2L-RhNiTe4 was studied in r2SCAN+rVV10 (remark: this method failed a lab check: work of separation), where its work of separation W_sep equals 0.734 J/m².

Ca4Cu4SbAs3 [No. 107] (at 5 GPa) was studied in PBEsol, where its N(E) within ~0.4 eV of EF equals 0.140 states/eV per atom.

Na3TcO4 [P2/c] was studied in r²SCAN, where its ΔHf equals -1.8 eV/atom.

Ba2SmCu3O6 [P4/mmm] was studied in r2SCAN+U, where its atomic volume equals 15 Å³ per atom.